With r2SCAN + SOC, we obtain for molybdenum(IV) sulfide (MoS₂) (P6̄m2) a Seebeck coefficient α at 900 K without doping of -109 μV/K.
With r2SCAN + SOC, we obtain for Ga₂AlAsTe₃ (Cm) (remark: The undoped crystal's own electrons and holes change the coefficient by 10 μV/K or more up to 10¹⁹ per cm³ at 600 K and up to 10¹⁹ at 900 K, and the second set's often at heavier doping and lower temperature too. Those values, of which some even have their sign reversed, hang on the gap, and on giving electrons and holes the same relaxation time. r2SCAN usually makes a gap too narrow. HSE06 gives these bands a gap of 0.75 eV) a zero-doping Seebeck coefficient at 300 K in the third most conductive principal direction of -757 μV/K, a zero-doping Seebeck coefficient at 600 K in the third most conductive principal direction of -458 μV/K and a zero-doping Seebeck coefficient at 900 K in the third most conductive principal direction of -351 μV/K.